## YCo$_{3}$O$_{6}$ in No. 12, temperature: 300
Boltzmann equation in r2SCAN results
mean κ$_{lat}$ at room temperature obtained by solving the phonon Boltzmann equation with r2SCAN force constants: 31.33 W m⁻¹ K⁻¹
lattice thermal conductivity along the least conductive direction at room temperature (r2SCAN): 14.81 W m⁻¹ K⁻¹
ratio of the largest to the smallest principal lattice thermal conductivity at room temperature calculated with r2SCAN: 3.0
mean phonon Γ/ω (r2SCAN, 300 K): 0.5 %
coherence fraction κ$_{C}$/(κ$_{P}$ + κ$_{C}$) at room temperature from r2SCAN BTE calculations: 1 %

## BaLa$_{2}$ZnS$_{5}$ in No. 140
Boltzmann equation in r2SCAN results
mean κ$_{lat}$ at room temperature obtained by solving the phonon Boltzmann equation with r2SCAN force constants: 1.39 W m⁻¹ K⁻¹

## K$_{2}$PtSe$_{2}$ in No. 71, temperature: 300
Boltzmann equation in r2SCAN results
mean κ$_{lat}$ at room temperature obtained by solving the phonon Boltzmann equation with r2SCAN force constants: 2.79 W m⁻¹ K⁻¹

## RbZnAlP$_{2}$ in No. 156, temperature: 300
Boltzmann equation in r2SCAN results
mean κ$_{lat}$ at room temperature obtained by solving the phonon Boltzmann equation with r2SCAN force constants: 5.41 W m⁻¹ K⁻¹
coherence fraction κ$_{C}$/(κ$_{P}$ + κ$_{C}$) at room temperature from r2SCAN BTE calculations: 2 %

## Li$_{3}$GaAs$_{2}$ in No. 64, temperature: 300, grain: 50
Boltzmann equation in r2SCAN results
mean κ$_{lat}$ at room temperature obtained by solving the phonon Boltzmann equation with r2SCAN force constants: 4.98 W m⁻¹ K⁻¹
lowest directional κ$_{L}$ at room temperature (r2SCAN, phonon BTE): 3.74 W m⁻¹ K⁻¹
ratio of largest to smallest principal lattice thermal conductivity at room temperature from the phonon Boltzmann equation at the r²SCAN level: 1.56
average phonon linewidth-to-frequency ratio at room temperature from the Boltzmann transport equation with r2SCAN: 1.5 %
coherence fraction κ$_{C}$/(κ$_{P}$ + κ$_{C}$) at room temperature from r2SCAN BTE calculations: 6 %
r2SCAN κ$_{ph}$ at room temperature for a crystallite size of 50 nm: 2.7 W m⁻¹ K⁻¹

## AcPO$_{4}$ in No. 180, temperature: 300
Boltzmann equation in r2SCAN results
mean κ$_{lat}$ at room temperature obtained by solving the phonon Boltzmann equation with r2SCAN force constants: 3.73 W m⁻¹ K⁻¹

## Mg$_{2}$PtO$_{4}$ in No. 74, temperature: 300, grain: 20
Boltzmann equation in r2SCAN results
mean κ$_{lat}$ at room temperature obtained by solving the phonon Boltzmann equation with r2SCAN force constants: 43.73 W m⁻¹ K⁻¹
lowest directional κ$_{L}$ at room temperature (r2SCAN, phonon BTE): 30.67 W m⁻¹ K⁻¹
ratio of largest to smallest principal lattice thermal conductivity at room temperature from the phonon Boltzmann equation at the r²SCAN level: 2.23
average phonon linewidth-to-frequency ratio at room temperature from the Boltzmann transport equation with r2SCAN: 0.6 %
coherence fraction κ$_{C}$/(κ$_{P}$ + κ$_{C}$) at room temperature from r2SCAN BTE calculations: 1 %
r2SCAN κ$_{ph}$ at room temperature for a crystallite size of 20 nm: 8.4 W m⁻¹ K⁻¹

## Ce$_{2}$ON$_{2}$ in No. 164
Boltzmann equation in r2SCAN results
mean κ$_{lat}$ at room temperature obtained by solving the phonon Boltzmann equation with r2SCAN force constants: 4.63 W m⁻¹ K⁻¹

## Ti2WMoS10 in Pmn21, temperature: 300
Boltzmann equation in r2SCAN+rVV10 results
mean κ$_{lat}$ at room temperature obtained by solving the phonon Boltzmann equation with r2SCAN force constants: 9.57 W m⁻¹ K⁻¹
average phonon linewidth-to-frequency ratio at room temperature from the Boltzmann transport equation with r2SCAN: 3.7 %
coherence fraction κ$_{C}$/(κ$_{P}$ + κ$_{C}$) at room temperature from r2SCAN BTE calculations: 2 %